Calculated properties

r2SCAN+rVV10 with HSE06 band edges run on NbAg₃S₄ (P4̄3m, no. 215), holmium substituting for silver, in the growth environment that most promotes this defect finished: formation energy at the VBM for charge state +1 = 2.40 eV, formation energy at the VBM for charge state 0 = 3.49 eV, formation energy at the VBM for charge state -2 = 8.89 eV
DFT-r2SCAN run on Na2Cu2ZrS4 (C2/m) finished: effective electron mass in the b direction = 0.31 mₑ, electron effective mass at 4° from the c axis = 0.45 mₑ, electron mass in a direction 4° away from the perpendicular to the b–c plane = 2.6 mₑ
DFT-HSE06 run on monoclinic hafnium dioxide (P21/c, #14), F_i–La_Hf complex (remark: the host may rearrange around La_Hf–F_i(+1); a lower state of La_Hf–F_i(+1) may be missing; shallow levels aren't counted) finished: highest thermodynamically stable charge state = 1 e
DFT-r2SCAN run on LiRuO2 (Pnnm, #58) finished: σ_abs/V for a small spherical nanoparticle in water at λ = 400–700 nm = 30 μm²/μm³, σ_abs/V for a small spherical nanoparticle in water at λ = 700–1350 nm = 5.2 μm²/μm³
DFT-r2SCAN run on Ni2AgCu5 (C2/m, #12), (010) biaxial strain, ε = -1% finished: net magnetic moment μ = 0.09 μB/atom
DFT-r2SCAN run on PuAm2O6 (P-3m1) finished: theoretical full band gap of the gapped spin channel = 3.49 eV
r2SCAN+U run on YUCl6 (R-3) finished: volume magnetization μ0M = 0.14 T
r2SCAN with HSE06 band edges run on beta-Mg2P2O7 (C2/m), interstitial O, in the growth that favours it most finished: formation energy at the VBM for charge state +2 = 1.90 eV, formation energy at the VBM for charge state +1 = 2.21 eV, formation energy at the VBM for charge state 0 = 3.23 eV, formation energy at the VBM for charge state -1 = 6.08 eV, formation energy at the VBM for charge state -2 = 9.07 eV